At the r2SCAN level, BiMgS2Br (No. 12) shows an energy above hull of 0.0 meV/atom, a cohesive energy of 3.33 eV/atom, a density of 5.20 g/cm³ and a formation energy with spin-orbit coupling of -1.025 eV/atom. At the r2SCAN level, CoNi8Rh4 (No. 12) shows a nearest neighbours (Co–Rh) of 2.51 Å, a nearest neighbours (Ni–Ni) of 2.51 Å and a nearest neighbours (Ni–Rh) of 2.52 Å. According to r2SCAN, BaAs2O6 (No. 227) has a volume of 12 Å³ per atom. At the PBEsol level, Hf5Pt3 (P-4m2) (+1% uniaxial strain along [001]) shows a lowest optical phonon at the zone centre (negative if imaginary) of 65.60 cm⁻¹.